{"compound": "ZnSe(110) [F-43m]/LaTaO4(001) [P2_1/c] interface, lattice match 2", "method": "r2SCAN+rVV10", "separation work [J m-2]": 0.848, "minimum distance across the interface d_min [Å]": 1.94, "interface dipole potential [eV]": 1.89}
{"compound": "CaCO3(10-14) [R-3c]/AgAlS2(110) [I-42d] interface", "method": "r2SCAN+rVV10", "separation work [J m-2]": 1.02, "minimum distance across the interface d_min [Å]": 1.81, "interface dipole potential [eV]": -1.38}
{"compound": "Pnnm FeSe2(010) on Pmn21 Te2SO7(010)", "method": "r2SCAN+rVV10", "separation work [J m-2]": 0.28, "minimum distance across the interface d_min [Å]": 2.12, "interface dipole potential [eV]": 0.21}
{"compound": "Cr2AlC(0001) [P6_3/mmc]/HfO2(111) [Fm-3m] interface", "method": "r2SCAN+rVV10", "remark": "this method failed a lab check: work of separation", "separation work [J m-2]": 2.11}
{"compound": "W(110) [Pm-3n]/Ca2GeO4(100) [Pnma] interface", "method": "r2SCAN+rVV10", "remark": "this method failed a lab check: work of separation", "separation work [J m-2]": 2.01}
{"compound": "GeSb2Te4(0001) [R-3m]/ZrSe3(001) [P2_1/m] interface", "method": "r2SCAN+rVV10", "separation work [J m-2]": 0.30, "minimum distance across the interface d_min [Å]": 3.81, "interface dipole potential [eV]": -0.12}
{"compound": "Sr2Si(001) [Pnma]/Sr2Sn(001) [Pnma] interface", "method": "r2SCAN+rVV10", "separation work [J m-2]": 1.30, "minimum distance across the interface d_min [Å]": 3.17, "interface dipole potential [eV]": -0.230}
{"compound": "NdGa2(0001) [P6/mmm]/GaP(110) [F-43m] interface", "method": "r2SCAN+rVV10", "remark": "this method failed a lab check: work of separation", "separation work [J m-2]": 1.90}
{"compound": "Fm-3m TaN(100) on I4/mmm WSi2(001)", "method": "r2SCAN+rVV10", "separation work [J m-2]": 3.64, "minimum distance across the interface d_min [Å]": 1.79, "junction contact potential [eV]": -1.50}
{"compound": "Pm-3m TbHg(100) on Cmcm Ta3N5(110)", "method": "r2SCAN+rVV10", "remark": "this method failed a lab check: work of separation", "separation work [J m-2]": 2.91}
{"compound": "InI(001) [Cmcm]/YVO4(100) [I4_1/amd] interface", "method": "r2SCAN+rVV10", "separation work [J m-2]": 0.601, "minimum distance across the interface d_min [Å]": 2.37, "interface dipole potential [eV]": 0.121}
{"compound": "WTe2(001) [Pmn2_1]/CaTi2O4(010) [Cmcm] interface", "method": "r2SCAN+rVV10", "separation work [J m-2]": 0.77, "minimum distance across the interface d_min [Å]": 2.71, "junction contact potential [eV]": 0.32}